Computed values

Experiment gives RbI (Fm-3m) at ambient pressure a Grüneisen parameter of 1.5 (expansion). Experiment gives RbI (NaCl type, Fm-3m) at ambient pressure a linear thermal expansion coefficient of 42 10⁻⁶/K.
Q: What does DFT (LDA) give for B1 rubidium iodide (at 2 GPa) (remark: doubtful)?
A: The mean linear expansion coefficient α at 300 K is 17.98 ppm/K and the average Grüneisen parameter at 300 K is 1.300.